Computed values

Nb<sub>3</sub>Pd (space group #223) was studied in DFT-r2SCAN, where its lowest optical phonon at the zone centre (negative if imaginary) equals 78.36 cm⁻¹, its mean linear thermal expansion coefficient at 300 K equals 6.646 10⁻⁶/K, its mean Grüneisen parameter at 300 K equals 1.665, its heat capacity at constant pressure at 300 K equals 99.28 J/(mol K) and its entropy at 298.15 K equals 143.40 J/(mol K).
SrIn<sub>2</sub>Sn<sub>2</sub> (space group #164) was studied in DFT-r2SCAN, where its energy above hull equals 8 meV/atom, its cohesive energy equals 3.00 eV/atom, its states at Fermi level equals 0.19 per eV per atom, its unenhanced Sommerfeld coefficient equals 2.20 mJ/(mol K²), its density equals 5.82 g/cm³ and its formation energy with spin-orbit coupling equals -0.384 eV/atom.
In the lab, K2Si4O9 (phase not stated) shows a standard entropy of 265.7 J/(mol K) (298 K). potassium tetrasilicate (K2Si4O9) (space group #176) was studied in DFT-r2SCAN, where its vibrational entropy (50 K) equals 14 J/(mol K), its vibrational entropy (100 K) equals 58 J/(mol K), its vibrational entropy (200 K) equals 153 J/(mol K), its vibrational entropy (298 K) equals 238 J/(mol K), its vibrational entropy (600 K) equals 438 J/(mol K) and its vibrational entropy (1000 K) equals 612 J/(mol K).
the TaNb<sub>2</sub>Mn<sub>3</sub> (110) surface (space group #123) (d<sub>slab</sub> = 4.3 Å) was studied in PBEsol+DMFT, where its electronic heat capacity coefficient γ equals 72.78 mJ/(mol K²).
Ti2Mo2Se7Te (space group Pm) was studied in PBEsol+DMFT, where its electronic heat capacity coefficient γ equals 22.98 mJ/(mol K²).
Within r²SCAN+rVV10, TlBi<sub>2</sub>Cl<sub>7</sub> (space group #2) is found to have a vibrational entropy (50 K) of 96 J/(mol K), a vibrational entropy (100 K) of 202 J/(mol K), a vibrational entropy (200 K) of 348 J/(mol K), a vibrational entropy (298 K) of 442 J/(mol K), a vibrational entropy (600 K) of 613 J/(mol K) and a vibrational entropy (1000 K) of 739 J/(mol K).
Within DFT-r2SCAN, BaRhPd<sub>2</sub>Ga<sub>4</sub> (space group #166) is found to have an energy above hull of 53 meV/atom, a cohesive energy of 4.02 eV/atom, a states at Fermi level of 0.44 per eV per atom, an unenhanced Sommerfeld coefficient of 8.32 mJ/(mol K²) and a density of 7.86 g/cm³.
Within PET-MAD, harmonic, at constant volume, on a structure that the potential relaxed and DFT didn't, Ni<sub>2</sub>ZrS<sub>4</sub> (space group #88) is found to have a harmonic heat capacity at 298 K by a learned potential of 152.6 J/(mol K).
Ba<sub>5</sub>Ni<sub>2</sub> (space group #15) was studied in DFT-r2SCAN, where its energy above hull equals 121 meV/atom, its cohesive energy equals 2.67 eV/atom, its states at Fermi level equals 0.78 per eV per atom, its unenhanced Sommerfeld coefficient equals 12.88 mJ/(mol K²) and its density equals 4.64 g/cm³.
Within r²SCAN+rVV10, B<sub>2</sub>O<sub>3</sub>–P<sub>2</sub>O<sub>5</sub>–SiO<sub>2</sub> glass (43.8 mol% B<sub>2</sub>O<sub>3</sub>, 21.5 mol% P<sub>2</sub>O<sub>5</sub>, 34.7 mol% SiO<sub>2</sub>) (remark: a learned potential made the glass) is found to have a vibrational entropy at 300 K of 1.61 k_B per atom and a zero-point energy of 118 meV/atom.
ZnGeAsP (space group #160) was studied in DFT-r2SCAN, where its vibrational entropy (50 K) equals 13.6 J/(mol K), its vibrational entropy (100 K) equals 40.8 J/(mol K), its vibrational entropy (200 K) equals 88.4 J/(mol K), its vibrational entropy (298 K) equals 123.2 J/(mol K), its vibrational entropy (600 K) equals 189.2 J/(mol K) and its vibrational entropy (1000 K) equals 239.2 J/(mol K).
BiTiSe2 (space group C2/c) was studied in DFT-r2SCAN, where its energy above hull equals 69 meV/atom, its cohesive energy equals 3.91 eV/atom, its states at Fermi level equals 0.46 per eV per atom, its unenhanced Sommerfeld coefficient equals 4.32 mJ/(mol K²), its density equals 6.92 g/cm³ and its formation energy with spin-orbit coupling equals -0.910 eV/atom.
NaAlSe<sub>2</sub> (space group #140) was studied in DFT-r2SCAN, where its isochoric heat capacity (50 K) equals 37.2 J/(mol K), its isochoric heat capacity (100 K) equals 64.4 J/(mol K), its isochoric heat capacity (200 K) equals 85.6 J/(mol K), its isochoric heat capacity (298 K) equals 92.4 J/(mol K), its isochoric heat capacity (600 K) equals 98.0 J/(mol K) and its isochoric heat capacity (1000 K) equals 99.2 J/(mol K).
Si<sub>0.69</sub>Zr<sub>0.24</sub>B<sub>0.07</sub>O<sub>1.2</sub>N<sub>0.51</sub> glass was studied in r²SCAN+rVV10 (remark: a learned potential made the glass), where its vibrational entropy at 300 K equals 1.70 k_B per atom and its zero-point energy equals 99.3 meV/atom.
Within PBEsol+DMFT, Ta<sub>2</sub>Mn (space group #139) is found to have an electronic heat capacity coefficient γ of 3.222 mJ/(mol K²).
V<sub>2</sub>ZnN (space group #194) was studied in PBEsol+DMFT, where its electronic heat capacity coefficient γ equals 9.212 mJ/(mol K²).